DFT results

When PtCs2F5 in P4/mmm is calculated with r²SCAN, the hole mass parallel to the c-axis is 0.13 m₀.
We ran r²SCAN on low-temperature argyrodite Cu8GeS6 and found that its hole mass parallel to the c-axis is 1.3 m₀, its mh* along b is 1.7 m₀ and its hole effective mass along the a axis is 2.9 m₀.
We ran r²SCAN on BaSr2ZnO4 in Cmcm and found that its hole effective mass along the a axis is 3.3 m₀, its mh* along b is 9.0 m₀ and its hole mass parallel to the c-axis is 9.9 m₀.
We ran r²SCAN on LiLa2RuO6 in P21/c and found that its effective hole mass 26° away from the [101] direction is 2.8 m₀, its mh* along b is 4.3 m₀ and its effective hole mass 10° away from the [10−1] direction is 7.4 m₀.
We ran r²SCAN+U on SnFeZnF6 in C2 and found that its effective hole mass 8° away from the [10−1] direction is 21 m₀ and its mh* along b is 35 m₀.
When BiYRb2S4 in P2/m is calculated with r²SCAN+rVV10, the hole effective mass along the a axis is 0.33 m₀, the mh* along b is 2.2 m₀ and the effective mass of holes along c* is 3.6 m₀.
When Mn3GeS7 in P1 is calculated with r²SCAN+rVV10, the effective hole mass 16° away from the [1−10] direction is 0.83 m₀, the effective hole mass 9° away from the [110] direction is 3.3 m₀ and the hole mass 5° off the ab-plane normal is 17 m₀.
When SnBiLaO6 in P-31c is calculated with r²SCAN, the valence-band hole effective mass within the ab plane is 4.2 m₀ and the hole mass parallel to the c-axis is 3.3 m₀.
When beta-CsSb in P21/c is calculated with r²SCAN+rVV10, the mh* along b is 0.33 m₀, the effective hole mass 5° away from the [101] direction is 1.5 m₀ and the effective hole mass 8° away from the [10−1] direction is 2.5 m₀.
When Zn2HgCs2H6 in P-1 is calculated with r²SCAN, the hole effective mass at 18° from the normal to the bc plane is 0.61 m₀, the effective hole mass 6° away from the [01−1] direction is 0.64 m₀ and the effective hole mass 6° away from the [1−1−1] direction is 5.3 m₀.
When SbS2 in C2/m is calculated with r²SCAN+rVV10, the mh* along b is 0.28 m₀, the hole effective mass along the a axis is 0.29 m₀ and the effective mass of holes along c* is 3.3 m₀.
When C18H26K2N2O4S4 in P-1 is calculated with r²SCAN+rVV10, the m* of holes at 3° from the a-axis is 5.5 m₀.